DFT results

Formula & System & Theory & Remark & Association energy ((W$_{Hf}$-V$_{Hf}$)$^{2-}$ formed from W$_{Hf}^{2+}$ + V$_{Hf}^{4-}$, positive = bound) [eV] & Association energy ((W$_{Hf}$-V$_{Hf}$)$^{3-}$ formed from W$_{Hf}^{+}$ + V$_{Hf}^{4-}$, positive = bound) [eV] \\
\hline
monoclinic HfO$_{2}$ & complex formed by a vacancy on the Hf sublattice and substitutional W on the Hf site (V$_{Hf}$–W$_{Hf}$) & PBE0 & W_Hf–v_Hf can rearrange into a lower defect; v_Hf(-4) may not be converged & 2.53 & 1.37 \\